Simulation summary

crystal, symmetry, theory, cell volume (18 atoms) [Å³]
MgAs2S6, C2/m, PBEsol, 386.7